B3AlP2As2 (Cm) was studied in PET-OMat-S+D3(BJ) (machine-learned potential), where its cell volume V (16 atoms) equals 231.9 Å³.

Within LDA, palmierite-type strontium phosphate is found to have a unit cell volume (hexagonal axes, 39 atoms) of 472.3 Å³ and a volume per atom of 12.11 Å³.

Within r2SCAN, In5AlP5Bi (P3m1) is found to have a unit-cell volume (Z = 1) of 319.4 Å³ and a volume per atom of 26.62 Å³.

Within r²SCAN+rVV10, Sr5Ag6Te2 (P-3m1) is found to have a unit cell volume (13 atoms) of 387.5 Å³.

Within r²SCAN+rVV10, silver molybdate (Cmcm) is found to have a unit cell volume of 415.8 Å³ and a number of formula units Z of 4.

Within PET-OMAD-S (machine-learned potential), defect chalcopyrite ZnGa2Te4 (I-4) is found to have a unit cell volume of 413.4 Å³, a number of formula units Z of 2 and a volume per atom of 29.53 Å³.

ordered MgSe0.5S0.5 (P-4m2) was studied in r²SCAN+rVV10, where its volume of the unit cell (4 atoms) equals 96.88 Å³.

ordered Mg0.5Cd0.5SiP2 (I-4) was studied in LDA, where its volume of the unit cell (16 atoms) equals 329.6 Å³.

SrCu3S4 (Cmmm) was studied in MACE-MPA-0 (machine-learned potential), where its conventional cell volume equals 358.7 Å³ and its number of atoms in the cell equals 16.

ordered CdGe0.5Si0.5Bi2 (I-4) was studied in PBEsol, where its conventional cell volume equals 537.8 Å³ and its number of atoms in the cell equals 16.

Within PBEsol, Tl2PBi (I-42d) is found to have a volume of the conventional unit cell (16 atoms) of 528.8 Å³.

Within r2SCAN, MgS2 (Pa-3) is found to have a unit cell volume of 226.5 Å³ and a number of atoms in the cell of 12.

Within SevenNet-0 (machine-learned potential), HfZr3O8 (Pmm2) is found to have a unit cell volume (12 atoms) of 139.5 Å³.

La2GdAl3F18 (Immm) was studied in SevenNet-0 (machine-learned potential), where its unit-cell volume equals 842.0 Å³ and its number of atoms in the cell equals 48.

Li2SrBeF6 (P1) was studied in HSE06, where its cell volume V (10 atoms) equals 121.4 Å³.

Within vdW-DF-C09, CaPb2Br2Cl4 (Cm) is found to have a cell volume (18 atoms) of 522.2 Å³.